DFT results

At the HSE06 hybrid DFT level, La4W6O23F (Pc, No. 7) shows a volume of the conventional unit cell (68 atoms) of 1044 Å³. According to r²SCAN+rVV10, Zr4RuAs (I422, No. 97) has a volume of the conventional unit cell (12 atoms) of 233.9 Å³.